First-principles data

r²SCAN run on tetragonal TiAuIn2 (#123) finished: sizes of spin moments (with spin-orbit coupling, Ti) = 0.82 μB
r²SCAN run on trigonal SrMg2F6 (#162), for T = 600 K finished: median free path (heat carriers) = 8.2 nm, median speed (heat carriers) = 3.1 km/s, median lifetime (heat carriers) = 2.5 ps
r²SCAN run on cubic Sc12Co6Al (#204) finished: mean Bader charge (Sc) = 1.25 e, mean Bader charge (Co) = -1.89 e, mean Bader charge (Al) = -2.60 e
r²SCAN+U run on monoclinic ZnCoP2O7 (#14) finished: elastic constant (C44) = 59.0 GPa, elastic constant (C55) = 60.8 GPa, elastic constant (C66) = 48.2 GPa, elastic constant (C15) = -18.3 GPa, elastic constant (C25) = -18.8 GPa, elastic constant (C35) = 7.1 GPa
r²SCAN+rVV10 run on orthorhombic Ba2MnAs2 (#72), for T = 300 K finished: lattice thermal conductivity = 1.9 W/(m K), isotopically pure lattice thermal conductivity = 1.9 W/(m K), lattice thermal conductivity in 100 nm grains = 1.4 W/(m K), lattice thermal diffusivity = 1.4 mm²/s, isochoric heat capacity = 1.32 MJ/(m³ K), heat capacity weighted anharmonic linewidth percent of frequency = 2.0
GGA-PBEsol run on tetragonal Ti4CoHg3 (#123) (remark: doubtful: two programs disagree under PBEsol) finished: spin polarisation near the Fermi level = 8.58 %, largest spin moment on one atom = 0.745 μB
r²SCAN run on RaBe2Si2O7 (Pmn21) finished: electrons per atom (filled shells, Si 3p) = 0.9, band centre from the valence band top (filled shells, Si 3p) = -4.08 eV, electrons per atom (filled shells, O 2p) = 5.1, band centre from the valence band top (filled shells, O 2p) = -2.40 eV
r²SCAN run on tetragonal Sn2GeSi (#122) (remark: signs depend on the cell's orientation) finished: piezoelectric stress coefficient (e14) = 0.03 C/m², piezoelectric stress coefficient (e36) = 0.03 C/m²
r²SCAN+U run on trigonal NaCeCdCl6 (#163) finished: mean Bader charge (Na) = 0.90 e, mean Bader charge (Ce) = 2.11 e, mean Bader charge (Cd) = 1.23 e, mean Bader charge (Cl) = -0.71 e
r²SCAN run on V2Rh3Pt3 (Pmmm) finished: states at the Fermi level per eV per atom of its element (V 3d) = 1.39, states at the Fermi level per eV per atom of its element (Rh 4d) = 0.92, states at the Fermi level per eV per atom of its element (Pt 5d) = 0.62
r²SCAN run on tetragonal In3Ga2 (#127) finished: absorption of a small sphere in water (400 to 700 nm) = 4.0 μm²/μm³, absorption of a small sphere in water (700 to 1350 nm) = 0.98 μm²/μm³
r²SCAN run on tetragonal Ta2NbB2 (#127) finished: resistivity times mean free path along worst axis = 17.8 ×10⁻¹⁶ Ω m²
r²SCAN with spin–orbit coupling run on tetragonal Mg2ZnN2 (#139), n-type conduction (remark: The undoped crystal's own electrons and holes change the coefficient by 10 μV/K or more up to 10¹⁸ per cm³ at 600 K and up to 10¹⁹ at 900 K, and the second set's often at heavier doping and lower temperature too. Those values hang on the gap, and on giving electrons and holes the same relaxation time. r2SCAN usually makes a gap too narrow. HSE06 gives these bands a gap of 1.33 eV) finished: Seebeck coefficient at 300 K (doping 1e+18 per cm³) = -509 μV/K, Seebeck coefficient at 300 K (doping 1e+19 per cm³) = -314 μV/K, Seebeck coefficient at 300 K (doping 1e+20 per cm³) = -136 μV/K, Seebeck coefficient at 300 K (doping 1e+21 per cm³) = -38 μV/K
vdW-DF-C09 run on tetragonal BaMgTe2 (#123) finished: formation energy = -1.19 eV/atom
r²SCAN with HSE06 band edges run on cubic Na3AsS3 (#198), magnesium-for-sodium substitution, 4a site at x = 0.82, y = 0.82, z = 0.82, growth conditions giving the lowest defect formation energy (remark: further charges may be stable) finished: formation energy with Fermi level in mid gap = 0.96 eV
HSE06 run on tetragonal BaPtSn3 (#107) finished: lowest optical phonon at the zone centre (negative if imaginary) = 64.51 cm⁻¹